Calculated properties

Q: What does r2SCAN+rVV10 give for Ca4Te3 (R-3m)?
A: The sunlight absorbed by an opaque piece is 77 %, the daylight through a 10 nm film is 69 %, the width of hyperbolic range is 0.05 eV and the mean interband ε2 from 800 to 2500 nm is 4.5.

Q: What does r2SCAN give for Sr3Al2Si4 (C2/m)?
A: The sunlight absorbed by an opaque piece is 54 %, the daylight through a 10 nm film is 23 %, the width of hyperbolic range is 0.00 eV and the mean interband ε2 from 800 to 2500 nm is 9.5.

Task: estimate the r2SCAN+rVV10 result for HfTeS (C2/m).
Answer: sunlight absorbed by an opaque piece 68 %, daylight through a 10 nm film 41 %, width of hyperbolic range 0.00 eV and mean interband ε2 from 800 to 2500 nm 4.5